{"compound": "orthorhombic GdScO3", "system": "uniaxial strain ∥ [100]: +2%", "method": "HSE06", "lowest optical phonon frequency at Γ (imaginary shown as negative) [cm⁻¹]": 82.66}
{"compound": "SrRhGe3", "space_group": "I4mm", "system": "at 5 GPa", "method": "SevenNet-0 (machine-learned potential)", "lowest optical phonon frequency at Γ (imaginary shown as negative) [cm⁻¹]": 59.86}
{"compound": "AlPS4", "space_group": "I-4", "system": "+1.5% biaxial strain in the (001) plane", "method": "r2SCAN", "lowest optical phonon frequency at Γ (imaginary shown as negative) [cm⁻¹]": 108.8}
{"compound": "Ti3S2Te4", "space_group": "P3m1", "system": "at 4 GPa", "method": "rVV10", "lowest optical phonon frequency at Γ (imaginary shown as negative) [cm⁻¹]": 30.45}
{"compound": "Mn2B", "space_group": "I4/mcm", "method": "PBEsol", "lowest optical phonon frequency at Γ (imaginary shown as negative) [cm⁻¹]": 243.6}
{"compound": "LiB", "space_group": "P63/mmc", "system": "on the lattice of IrB", "method": "PET-OMat-S (machine-learned potential)", "lowest optical phonon frequency at Γ (imaginary shown as negative) [cm⁻¹]": -409.0}
{"compound": "FeGa2S4", "space_group": "P-3m1", "method": "rVV10", "lowest optical phonon frequency at Γ (imaginary shown as negative) [cm⁻¹]": 49.32}
{"compound": "211 MAX phase Ta2AlC", "system": "-1.2% (10-10) biaxial strain", "method": "PET-OMAD-S (machine-learned potential)", "lowest optical phonon frequency at Γ (imaginary shown as negative) [cm⁻¹]": 63.00}
{"compound": "CaOBr", "space_group": "C2/m", "method": "PET-MAD-S 1.6 (machine-learned potential)", "lowest optical phonon frequency at Γ (imaginary shown as negative) [cm⁻¹]": 61.29, "orientation-averaged phonon thermal conductivity at room temperature [W/mK]": 3.348, "isotopically pure lattice thermal conductivity κ_pure at room temperature, averaged over x, y and z [W/mK]": 3.366}
{"compound": "BaCaZn2Sn2", "space_group": "P-3m1", "method": "PET-OMat-S (machine-learned potential)", "lowest optical phonon frequency at Γ (imaginary shown as negative) [cm⁻¹]": 42.87}
{"compound": "HfPdCuSi2", "space_group": "I-4m2", "method": "MACE-MPA-0 (machine-learned potential)", "lowest optical phonon frequency at Γ (imaginary shown as negative) [cm⁻¹]": 80.52}
{"compound": "Na2AgBi", "space_group": "Cmcm", "method": "PBEsol", "lowest optical phonon frequency at Γ (imaginary shown as negative) [cm⁻¹]": 42.49, "orientation-averaged phonon thermal conductivity at room temperature [W/mK]": 0.950, "isotopically pure lattice thermal conductivity κ_pure at room temperature, averaged over x, y and z [W/mK]": 0.950}
{"compound": "Hf4Cr", "space_group": "I4/m", "system": "at 6 GPa", "method": "SevenNet-0 (machine-learned potential)", "lowest optical phonon frequency at Γ (imaginary shown as negative) [cm⁻¹]": 54.18}
{"compound": "Sc5C3N", "space_group": "P63mc", "system": "+1.5% [0001]/[1-100] shear strain", "method": "PBEsol", "remark": "doubtful: differences from other cells or methods may come from unequal k-meshes, smearings or other settings", "lowest optical phonon frequency at Γ (imaginary shown as negative) [cm⁻¹]": 35.74}
{"compound": "CdZn4S4Te", "space_group": "R3m", "method": "MACE-MPA-0 (machine-learned potential)", "lowest optical phonon frequency at Γ (imaginary shown as negative) [cm⁻¹]": 30.55}
{"compound": "Hf5NbIn2", "space_group": "I4/mmm", "method": "PBEsol", "lowest optical phonon frequency at Γ (imaginary shown as negative) [cm⁻¹]": 74.05}
{"compound": "CdMg2OTe2", "space_group": "C222", "method": "PBEsol", "lowest optical phonon frequency at Γ (imaginary shown as negative) [cm⁻¹]": 15.40}
{"compound": "CaRh2O6", "space_group": "P-31m", "method": "r2SCAN", "remark": "doubtful", "lowest optical phonon frequency at Γ (imaginary shown as negative) [cm⁻¹]": 93.36}
{"compound": "Sr3Al2O6", "space_group": "I4/mmm", "method": "MACE-MPA-0 (machine-learned potential)", "lowest optical phonon frequency at Γ (imaginary shown as negative) [cm⁻¹]": 97.40}
{"compound": "AuMg3Zn2", "space_group": "Amm2", "method": "r2SCAN", "lowest optical phonon frequency at Γ (imaginary shown as negative) [cm⁻¹]": 75.27}
{"compound": "cinnabar (HgS)", "method": "r2SCAN+D3(BJ)", "lowest optical phonon frequency at Γ (imaginary shown as negative) [cm⁻¹]": 35.79, "orientation-averaged phonon thermal conductivity at room temperature [W/mK]": 1.112, "κ_L perpendicular to c at room temperature [W/mK]": 0.952, "lattice contribution to the c-axis thermal conductivity at room temperature [W/mK]": 1.433, "isotopically pure lattice thermal conductivity κ_pure at room temperature, averaged over x, y and z [W/mK]": 1.117}
{"compound": "PdSn2", "space_group": "Fm-3m", "system": "uniaxial strain ∥ [001]: -1.5%", "method": "HSE06", "lowest optical phonon frequency at Γ (imaginary shown as negative) [cm⁻¹]": 125.5}
{"compound": "Pb3Sn2S5", "space_group": "R-3m", "method": "PBEsol", "lowest optical phonon frequency at Γ (imaginary shown as negative) [cm⁻¹]": 31.16}
{"compound": "W", "space_group": "Pm-3n", "system": "-2.4% (110) biaxial strain", "method": "PBEsol", "lowest optical phonon frequency at Γ (imaginary shown as negative) [cm⁻¹]": 101.7}
{"compound": "Zr2S2SeTe", "space_group": "P3m1", "system": "+1% (0001) biaxial strain", "method": "r2SCAN+D3(BJ)", "lowest optical phonon frequency at Γ (imaginary shown as negative) [cm⁻¹]": 25.84}
{"compound": "CdHgMn2Te4", "space_group": "P3m1", "method": "HSE06", "remark": "not the ground state", "lowest optical phonon frequency at Γ (imaginary shown as negative) [cm⁻¹]": 22.35}
{"compound": "Ti2W3", "space_group": "R-3m", "system": "+2% (0001) biaxial strain", "method": "MACE-MPA-0 (machine-learned potential)", "lowest optical phonon frequency at Γ (imaginary shown as negative) [cm⁻¹]": 134.2}
{"compound": "LaS2", "space_group": "C2/m", "system": "lattice parameters set to LaSe2 values", "method": "PBEsol", "lowest optical phonon frequency at Γ (imaginary shown as negative) [cm⁻¹]": 56.81, "average ε_∞": 6.851, "directionally averaged long-wavelength refractive index": 2.618}
{"compound": "InAlBP3", "space_group": "P3m1", "method": "LDA", "lowest optical phonon frequency at Γ (imaginary shown as negative) [cm⁻¹]": 62.39}
{"compound": "La3AuCu2", "space_group": "P4/mmm", "method": "HSE12", "lowest optical phonon frequency at Γ (imaginary shown as negative) [cm⁻¹]": 42.53}
{"compound": "LaPbSbO6", "space_group": "P312", "system": "at 15 GPa", "method": "PBEsol", "lowest optical phonon frequency at Γ (imaginary shown as negative) [cm⁻¹]": -49.70, "average ε_∞": 4.450, "directionally averaged long-wavelength refractive index": 2.110, "Δn (n_e − n_o)": -0.146}
{"compound": "Cu2CdPbS2Se2", "space_group": "C2", "method": "PBEsol", "lowest optical phonon frequency at Γ (imaginary shown as negative) [cm⁻¹]": 52.25}